According to r²SCAN, BaCuPO$_{4}$F (P2$_{1}$2$_{1}$2$_{1}$) has a rms displacement at 298 K (F, a) of 0.134 Å, a rms displacement at 298 K (F, b) of 0.091 Å and a rms displacement at 298 K (F, c) of 0.101 Å.

According to r²SCAN, GaZn$_{2}$Hf (P4/mmm) has a volume of 16.0 Å³/atom.

According to HLE16, GaNa$_{3}$I$_{4}$ (I4/mmm) has a hole mass (harmonic mean over directions) of 0.478 m_e.

At the r²SCAN level, Pd$_{3}$Ni$_{3}$Si$_{2}$B (P$\bar{6}$2m) shows an energy of formation of -0.45 eV/atom.

At the r²SCAN level, V2Pd3 (I4/mmm) shows a net moment of 0.00 μB/atom.

At the r²SCAN level, Sn3STe2 (Cm) shows a transverse speed of sound in a polycrystal of 1.762 km/s and an elastic Debye temperature of 186.2 K.

According to r²SCAN, Ag$_{8}$Te$_{3}$Se (P1) has an energy of formation of -0.09 eV/atom.

At the r²SCAN+rVV10 level, SiSe$_{2}$F$_{5}$ (C2/m) shows a daylight through a 10 nm film of 97 %, a width of hyperbolic range of 0.97 eV and a mean interband ε2 from 800 to 2500 nm of 0.00.

At the GGA-PBEsol level, PbThRb$_{2}$S$_{4}$ (P2/m) shows a mean electronic relative permittivity of 5.606 and a long-wavelength refractive index (mean over directions) of 2.368.

At the HSE level, a neutral Pt-on-Cr antisite in CrPt3 (I4/mmm) (32-atom cell, Cr-rich) (remark: doubtful: it includes the strain energy of another functional's geometry) shows a defect formation energy of 1.56 eV.

At the r²SCAN + SOC level, cadmium tetraphosphide (P2$_{1}$/c) (remark: The undoped crystal's own electrons and holes change the coefficient by 10 μV/K or more up to 10¹⁹ per cm³ at 900 K, and the second set's often at heavier doping and lower temperature too. Those values hang on the gap, and on giving electrons and holes the same relaxation time. r2SCAN usually makes a gap too narrow. HSE06 gives these bands a gap of 1.03 eV) shows a undoped conductivity over relaxation time (300 K) of 1e-05 ×10¹⁸ per Ω m s, a undoped conductivity over relaxation time (600 K) of 0.012 ×10¹⁸ per Ω m s and a undoped conductivity over relaxation time (900 K) of 0.17 ×10¹⁸ per Ω m s.

According to r²SCAN, Al on Si's site next to Y on Zr's site in ZrSiO4 (I41/amd) has a transition level above valence band (-1/-2) of 0.46 eV.